compound & space group & method & remark & result \\
\hline
ε-Cu$_3$Sn & #63 & HSE06 & - & conventional cell volume (Z = 20) 1150 Å³ \\
YRu2As2 & I4/mmm & r²SCAN & - & unit cell volume 174.6 Å³; number of atoms in the cell 10 \\
La$_2$Zn$_2$Al$_4$SiGe & #38 & optB88-vdW & - & unit-cell volume (20 atoms) 398.8 Å³ \\
Ag$_2$Cu & #139 & SevenNet-l3i5 (machine-learned potential) & - & cell volume (Z = 2) 96.20 Å³; volume per atom 16.03 Å³ \\
Rb$_2$Ba(CO$_3$)$_2$ & #166 & r²SCAN & - & unit-cell volume (hexagonal axes) 568.9 Å³; number of atoms in the cell 33 \\
MnAlGe$_2$ & #63 & r²SCAN & - & cell volume V (Z = 4) 243.7 Å³ \\
Cs$_2$Pb$_2$S$_3$ & #14 & r2SCAN+rVV10 & - & unit cell volume (Z = 2) 492.5 Å³; volume per atom 35.18 Å³ \\
Ti$_6$RhSb$_2$ & #189 & r²SCAN & - & unit cell volume 160.7 Å³; number of atoms in the cell 9 \\
potassium chromite & #186 & PBE & - & unit cell volume (8 atoms) 98.48 Å³ \\
LiMnBi & P4/nmm & r²SCAN & not the ground state & unit-cell volume 150.6 Å³; number of atoms in the cell 6 \\
BaMgSi & #129 & LAK & - & volume of the conventional unit cell (6 atoms) 171.6 Å³ \\
V$_3$GeS$_8$ & #71 & HSE06 & - & volume of the unit cell (Z = 2) 440.2 Å³ \\
Ag2SbTe & P-6m2 & mBEEF & - & volume of the unit cell 95.07 Å³; number of atoms in the cell 4; volume per atom 23.77 Å³ \\
BaFe$_2$SnO$_6$ & #123 & PBEsol & - & volume of the conventional unit cell (10 atoms) 112.3 Å³ \\
Ni$_5$Al$_3$Ge$_2$ & #63 & r²SCAN & - & unit cell volume (Z = 4) 506.8 Å³ \\
PbCaNb$_2$O$_6$ & #123 & SevenNet-l3i5 (machine-learned potential) & - & conventional cell volume 136.2 Å³; number of atoms in the cell 10; volume per atom 13.62 Å³ \\
ε-elemental iron & - & r²SCAN & - & volume of the conventional unit cell (2 atoms) 19.73 Å³ \\
BiAsTeSeS & #160 & rev-vdW-DF2 & - & unit cell volume (hexagonal axes) 398.9 Å³; number of atoms in the cell 15 \\
tetragonal perovskite monostrontium ruthenate & #140 & MACE-MPA-0 (machine-learned potential) & - & cell volume V (Z = 4) 251.0 Å³ \\
BaNiGe$_2$ & #63 & r²SCAN & - & unit-cell volume 348.3 Å³; number of atoms in the cell 16 \\
rubidium iron molybdate & #164 & B3LYP & - & cell volume (Z = 1) 224.2 Å³ \\
Sc3YBN5 & R3m & r²SCAN & - & unit-cell volume (hexagonal axes, Z = 3) 324.7 Å³ \\
InAlO3 & C2/m & r2SCAN+D3(BJ) & - & volume of the unit cell (20 atoms) 228.8 Å³; volume per atom 11.44 Å³ \\
RuPdP & #216 & MS1 & - & unit cell volume (12 atoms) 169.7 Å³; volume per atom 14.14 Å³ \\
MoRh & #166 & r²SCAN & - & unit cell volume (hexagonal axes, Z = 3) 87.87 Å³ \\
ZrWSe$_4$ & #8 & r2SCAN+D3(BJ) & - & unit cell volume 270.6 Å³; number of formula units Z 2 \\
TaLi5Zn4 & P4/mmm & r2SCAN+rVV10 & - & unit-cell volume 150.3 Å³; number of formula units Z 1 \\
Gd$_2$Ni$_8$SiGe & #71 & PET-OMat-S (machine-learned potential) & - & unit-cell volume 335.2 Å³; number of formula units Z 2 \\
Ca$_4$P$_2$S & #65 & r²SCAN & - & unit cell volume (14 atoms) 400.4 Å³ \\
MgZrAuIn & #216 & PET-OMat-S (machine-learned potential) & - & unit cell volume 329.7 Å³; number of formula units Z 4 \\
Ti3C2 & C2/m & r²SCAN & - & unit cell volume (Z = 4) 242.4 Å³; volume per atom 12.12 Å³ \\
As2OS2 & C2/m & r2SCAN+D3(BJ) & - & volume of the conventional unit cell (Z = 4) 377.8 Å³ \\